Computed values

Mn2Nb2Si in C2/m (double counting: fixed, bands: pbesol, kelvin: 600) was studied in PBEsol+DMFT at 600 K with a fixed double counting, paramagnetic, where its paramagnet's gap by DMFT equals 0.0 eV, its mass enhancement by DMFT equals 2.29, its electronic heat capacity coefficient γ by DMFT, per formula unit equals 39.0 mJ/(mol K²), its paramagnet's largest lasting local moment along one axis by DMFT equals 1.35 μB and its largest instantaneous local moment along one axis by DMFT equals 2.38 μB. Within r2SCAN, AgFePd2 in R-3m is found to have a shear modulus of 48.9 GPa, a Young's modulus of 132 GPa, a Poisson ratio of 0.35, a density of 10.5 g/cm³, a hydrostatic bulk modulus of 151 GPa and a universal anisotropy index of 1.4.